scandium silicide (Sc₅Si₃) (I4/mcm, No. 140), (1 0 1) slab, d_slab = 11.9 Å by rev-vdW-DF2 => average DOS within approximately ±0.2 eV of the Fermi level 1.112 states/eV per atom
In₂GeTe (I4̄2d, No. 122) by r2SCAN+rVV10 => net magnetic moment μ 0.00 μB/atom